DFT results

Formula  Space group  Method  Remark  Result
amorphous Si2Ta2O9 on GaN  -  r2SCAN with hybrid band edges  a learned potential made the glass; this method failed a lab check: barrier for electrons  conduction band discontinuity (Si₂Ta₂O₉ minus GaN) 1.87 eV
NaHoP4O12  P21/c  r²SCAN  -  density-of-states mass of conduction electrons 0.54 mₑ; electron effective density of states (Nc) at 300 K 9.9e+18 cm⁻³; energy of the next conduction band above the lowest one 0.61 eV; hole effective mass mh* 7.9 mₑ; DOS effective mass m*_DOS (holes) 9.7 mₑ; valence band effective density of states Nv at 300 K 7.6e+20 cm⁻³